BeN2Si (space group #33) (start: r²SCAN) was studied in G0W0 from r2SCAN, where its minimum direct G0W0 band gap (r2SCAN starting point) equals 6.40 eV and its difference between the direct and fundamental band gaps (G0W0 from r2SCAN) equals 0.00 eV.